{"compound": "rhombohedral BiSb3Te6", "space_group": "R-3m, no. 166", "method": "r2SCAN and r2SCAN+rVV10", "static dielectric constant κ": 130.0}
{"compound": "tetragonal PdPt12Sn3", "space_group": "P4/mmm, no. 123", "method": "r²SCAN", "bandwidth of hyperbolic dispersion [eV]": 0.00, "mean imaginary part of the interband dielectric function from 800 to 2500 nm": 46}